| Formula | Space group | Method | Result | measured |
|---|---|---|---|---|
| FrMn(SeO4)2 | C2/m | HSE06 | calculated least direct gap 2.79 eV; calculated band gap with spin-orbit coupling 2.79 eV | - |
| 2H-SnS2 | P-3m1 | HSE06+D3 | calculated least direct gap 2.84 eV; calculated band gap with spin-orbit coupling 2.19 eV; density 4.65 g/cm³; energy above competing phases -81 meV/atom | smallest direct gap 2.88 eV (CdI2 type (C6), direct transition, optical absorption), band gap 2.28 eV (single crystal, p-type, halogen-free vapor transport, 5% excess sulfur), density 4.49 g/cm³ |